DFT-r2SCAN run on ZrTaOs(001) surface in No. 129 finished: WF = 4.33 eV
DFT-r2SCAN run on MgZrZn2 in P4/mmm finished: interband ε_2 at 3 eV = 11, interband ε_2 at 5 eV = 9.0
r2SCAN+U and HSE06 run on CaLaFeTiO₆ in No. 7 (remark: signs depend on the cell's orientation) finished: piezoelectric strain coefficient d11 = 3.0 pC/N, piezoelectric strain coefficient d12 = -2.9 pC/N, piezoelectric strain coefficient d13 = -0.7 pC/N, piezoelectric strain coefficient d15 = -0.9 pC/N, piezoelectric strain coefficient d24 = 0.4 pC/N, piezoelectric strain coefficient d26 = 0.4 pC/N
DFT-r2SCAN run on YAgAu₂ in No. 123, in the YRhAu₂ lattice finished: DOS near E_F (about ±0.2 eV) = 0.570 states/eV per atom, mean Fermi velocity ⟨v_F⟩ = 6.017 10⁵ m/s
DFT-r2SCAN run on Ti₂NbP in No. 63 finished: ΔH_f = -0.89 eV atom⁻¹
DFT-r2SCAN run on PbSO4 in Pnma finished: ν of the strongest IR band = 1003 cm^-1, integrated IR intensity (strongest peak) = 1092 km/mol, total intensity of the IR-active modes = 4546 km/mol, wavenumber of the highest-lying longitudinal polar phonon = 1247 cm^-1
r2SCAN+rVV10 run on film of BeO(112̄0) on rhombohedral GeTe(112̄0) finished: W_sep = 0.258 J/m2, shortest interfacial contact distance = 3.21 Å, interfacial dipole energy = 0.00779 eV
DFT-r2SCAN run on HfZrC₂ in No. 123, 600 K finished: median mean free path Λ of thermal energy carriers = 29 nm, median group velocity of heat-carrying phonons = 3.2 km/s, median lifetime of heat-carrying phonons = 11 ps
DFT-HSE06 run on Ba2Sr2AsPH2 in P21, wavelength: 1550 finished: refractive index n at 1550 nm from the HSE06 band structure = 2.51, optical birefringence at a wavelength of 1550 nm based on the HSE06 electronic structure = 0.073
r2SCAN+rVV10 run on K3TaBr8 in P63mc finished: ⟨V_Bader⟩(K) = 23.1 Å³, ⟨V_Bader⟩(Ta) = 12.1 Å³, ⟨V_Bader⟩(Br) = 38.6 Å³
DFT-HSE06 run on GeSi53 in F-43m finished: calculated band gap E_g = 1.13 eV
DFT-r2SCAN run on Rb in No. 141 finished: electron occupation of the 4p subshell per rubidium atom = 6.0, normalized first moment of the occupied Rb 4p projected density of states about E_F = -13.78 eV
DFT-r2SCAN run on Ga₂Al₄O₉(0001) surface in No. 165 finished: γ_surf = 1.52 J/m2
the study of adsorption in HSE06 (starting from r2SCAN+rVV10's structures) run on Cu₂HgSnSe₃S(221) surface in No. 8, slab: large (remark: on one of two sides that nearly tie) finished: adsorption energy E_ads of H at the HSE06 level = -0.19 eV
DFT-r2SCAN run on FePdPt₂ in No. 160 finished: electronic DOS at the Fermi energy = 0.78 per eV per atom
r2SCAN with HSE06 band edges run on orthorhombic Bi₂SiO₅ in No. 36, O-site vacancy (V_O), 8b (0.25 0.49 0.22), allowed μ_i giving the lowest defect E_form (remark: further charges may be stable) finished: defect formation enthalpy with the Fermi energy at midgap = 0.51 eV